* w-aluminum nitride, cerium substituting for aluminum: DD-RSH-CAM transition level above valence band (+1/0) 3.14 eV, transition level below conduction band (+1/0) 3.33 eV
* MgZn3O4 [Pmn21], interstitial Mg: DFT-HSE06 (remark: further charges may be stable) transition level above valence band (+2/+1) 2.97 eV, transition level below conduction band (+2/+1) 0.23 eV, transition level above valence band (+1/0) 3.15 eV, transition level below conduction band (+1/0) 0.06 eV
* hafnium molybdate (HfMo2O8) [P-31c], molybdenum-on-hafnium antisite defect, site 2b, x/a = 0, y/b = 0, z/c = 0: DD-RSH-CAM transition level above valence band (+2/+1) 2.63 eV, transition level below conduction band (+2/+1) 3.61 eV, transition level above valence band (+1/0) 3.37 eV, transition level below conduction band (+1/0) 2.87 eV, transition level above valence band (0/-1) 4.45 eV, transition level below conduction band (0/-1) 1.79 eV
* Cd3TeS2 [Fdd2], cadmium-site vacancy, site 16b, x/a = 0.02, y/b = 0.08, z/c = 0.51: r2SCAN+rVV10 with HSE06 band edges transition level above valence band (+2/0) 0.26 eV, transition level below conduction band (+2/0) 1.41 eV, transition level above valence band (-1/-2) 1.07 eV, transition level below conduction band (-1/-2) 0.60 eV
* ZnSnSbAs [Cc], zinc-site vacancy: r2SCAN+rVV10 with HSE06 band edges (remark: further charges may be stable) transition level above valence band (0/-2) 0.08 eV, transition level below conduction band (0/-2) 0.43 eV
* platinum disulfide (PtS2) [R-3m], phosphorus substituting for sulfur: r2SCAN+rVV10 with HSE06 band edges transition level above valence band (+1/0) 0.40 eV, transition level below conduction band (+1/0) 1.68 eV, transition level above valence band (0/-1) 1.03 eV, transition level below conduction band (0/-1) 1.04 eV
* chalcopyrite MgSnP2, phosphorus-site vacancy: r2SCAN with HSE06 band edges transition level above valence band (+1/0) 0.85 eV, transition level below conduction band (+1/0) 1.24 eV, transition level above valence band (0/-1) 1.22 eV, transition level below conduction band (0/-1) 0.87 eV
* gamma-Ge3N4 [Fd-3m], interstitial N: DFT-HSE06 (remark: further charges may be stable) transition level above valence band (+3/+1) 1.15 eV, transition level below conduction band (+3/+1) 2.29 eV, transition level above valence band (+1/0) 1.69 eV, transition level below conduction band (+1/0) 1.75 eV, transition level above valence band (0/-1) 2.20 eV, transition level below conduction band (0/-1) 1.24 eV
* amorphous TeO (atomic ratio Te:O = 33.3:66.7), silver interstitial defect, site-averaged: DFT-HSE06 (remark: this method failed its lab check; a learned potential made the glass; the carrier often lies away from the defect) transition level above valence band (+3/+2) 1.74 eV, transition level below conduction band (+3/+2) 2.18 eV, transition level above valence band (+3/+1) 1.10 eV, transition level below conduction band (+3/+1) 2.82 eV
* InGa3N4 [Cm], indium-site vacancy: DFT-HSE06 (remark: further charges may be stable) transition level above valence band (+3/+2) 0.95 eV, transition level below conduction band (+3/+2) 1.23 eV, transition level above valence band (+2/+1) 1.12 eV, transition level below conduction band (+2/+1) 1.06 eV, transition level above valence band (+1/0) 1.14 eV, transition level below conduction band (+1/0) 1.04 eV
* orthorhombic lanthanum gallate [Pnma], hydrogen interstitial defect: DD-RSH-CAM transition level above valence band (+1/-1) 5.01 eV, transition level below conduction band (+1/-1) 1.47 eV
* AgCd2AlS4 [I-42m], lithium substituting for cadmium: DFT-HSE06 (remark: further charges may be stable) transition level above valence band (0/-1) 0.37 eV, transition level below conduction band (0/-1) 2.10 eV
* LiTa3O8 [C2/c], chlorine substituting for oxygen, 8f lattice site located at 0.15, 0.05, 0.06: r2SCAN with HSE06 band edges transition level above valence band (+1/0) 4.50 eV, transition level below conduction band (+1/0) 0.44 eV
* Rb2Mg5As4 [Cmcm], As vacancy, site 8f at 0 0.27 0.1: DFT-HSE06 transition level above valence band (+3/+2) 0.01 eV, transition level below conduction band (+3/+2) 2.09 eV, transition level above valence band (+2/+1) 0.40 eV, transition level below conduction band (+2/+1) 1.70 eV, transition level above valence band (+1/0) 1.81 eV, transition level below conduction band (+1/0) 0.29 eV
* FeAs4 [C2221], C on As's site, site 8c at 0.22 0.48 0.7: r2SCAN with HSE06 band edges transition level above valence band (0/-1) 0.02 eV, transition level below conduction band (0/-1) 1.48 eV
* kieserite (MgSO4·H2O), samarium substituting for magnesium: r2SCAN with HSE06 band edges (remark: 4f levels left out) transition level above valence band (+1/-1) 4.71 eV, transition level below conduction band (+1/-1) 2.96 eV, transition level above valence band (-1/-3) 5.34 eV
* silver fluorosulfate (AgSO3F) [P2_1], silver-site vacancy, 2a site at (0.21, 0, 0.19): DFT-HSE06 (remark: further charges may be stable) transition level above valence band (0/-1) 0.60 eV, transition level below conduction band (0/-1) 3.80 eV
* Cu2GaBS4 [I-4], beryllium substituting for boron: r2SCAN with HSE06 band edges transition level above valence band (0/-1) 0.09 eV, transition level below conduction band (0/-1) 2.99 eV
* YAG (YAG) [Ia-3d], aluminum interstitial: DD-RSH-CAM (remark: further charges may be stable) transition level above valence band (+3/+2) 6.50 eV, transition level below conduction band (+3/+2) 1.65 eV, transition level above valence band (+2/+1) 6.61 eV, transition level below conduction band (+2/+1) 1.53 eV
* K2LiAlH6 [R-3m], H vacancy, site 18h at 0.14 0.86 0.46: DFT-HSE06 transition level above valence band (+1/0) 2.56 eV, transition level below conduction band (+1/0) 1.13 eV, transition level above valence band (0/-1) 3.62 eV, transition level below conduction band (0/-1) 0.07 eV
* Ag2TeS3 [Cc], sulfur-site vacancy, 4a site at (0.26, 0.46, 0.68): DD-RSH-CAM (remark: further charges may be stable) transition level above valence band (+2/0) 0.66 eV, transition level below conduction band (+2/0) 1.92 eV
* Ca3AsN [Pnma], Eu on Ca's site, site 4c at 0.01 0.25 0.04: DFT-HSE06 (remark: further charges may be stable) transition level above valence band (+1/0) 0.75 eV, transition level below conduction band (+1/0) 0.96 eV
* zinc-blende gallium arsenide [F-43m], phosphorus substituting for gallium: r2SCAN with HSE06 band edges transition level above valence band (+2/+1) 0.49 eV, transition level below conduction band (+2/+1) 0.86 eV, transition level above valence band (+1/0) 0.85 eV, transition level below conduction band (+1/0) 0.50 eV
* MgZnO2 [Pmc2_1], lithium substituting for magnesium: DFT-HSE06 (remark: further charges may be stable) transition level above valence band (+1/0) 0.41 eV, transition level below conduction band (+1/0) 3.45 eV, transition level above valence band (0/-1) 0.76 eV, transition level below conduction band (0/-1) 3.10 eV
* Zn2SnSiP4 [I-4], antimony substituting for tin: DD-RSH-CAM transition level above valence band (+1/0) 1.64 eV, transition level below conduction band (+1/0) 0.39 eV, transition level above valence band (0/-1) 1.92 eV
* CaAl4S7 [Pmn2_1], aluminum-on-sulfur antisite defect, site 4b, x/a = 0.24, y/b = 0.82, z/c = 0.35: r2SCAN with HSE06 band edges (remark: further charges may be stable) transition level above valence band (-2/-3) 4.12 eV, transition level below conduction band (-2/-3) 0.40 eV
* wurtz-kesterite Ag2CdSnS4, sulfur-site vacancy, 2a site at (0.37, 0.15, 1.0): DFT-HSE06 (remark: further charges may be stable) transition level above valence band (+2/0) 0.27 eV, transition level below conduction band (+2/0) 1.32 eV
* Ba2Ga6O11 [Pnnm], potassium substituting for barium, Wyckoff position 4g (0.03, 0.15, 0): DD-RSH-CAM (remark: further charges may be stable) transition level above valence band (0/-1) 2.11 eV, transition level below conduction band (0/-1) 4.17 eV
* amorphous ZrAlO (atomic ratio Zr:Al:O = 18.2:18.2:63.6), aluminum-site vacancy, site-averaged: DFT-HSE06 (remark: this method failed its lab check; a learned potential made the glass) transition level above valence band (-1/-2) 2.09 eV, transition level below conduction band (-1/-2) 3.19 eV, transition level above valence band (-2/-3) 1.78 eV, transition level below conduction band (-2/-3) 3.50 eV, transition level above valence band (-1/-3) 1.93 eV, transition level below conduction band (-1/-3) 3.34 eV
* Ag2InGaS4 [I-4], N on S's site: DFT-HSE06 transition level above valence band (0/-1) 0.61 eV, transition level below conduction band (0/-1) 1.22 eV
* Sc2(SeO3)2(SeO4) [P2_1/c], selenium-site vacancy, 4e Wyckoff site, (x, y, z) = (0.29, 0.1, 0.05): r2SCAN with HSE06 band edges transition level above valence band (+2/+1) 0.18 eV, transition level below conduction band (+2/+1) 5.48 eV, transition level above valence band (+1/0) 2.14 eV, transition level below conduction band (+1/0) 3.53 eV, transition level above valence band (0/-1) 2.54 eV, transition level below conduction band (0/-1) 3.12 eV
* AgAlSeS [Cc], fluorine substituting for selenium: DFT-HSE06 transition level above valence band (+1/-1) 2.07 eV, transition level below conduction band (+1/-1) 0.61 eV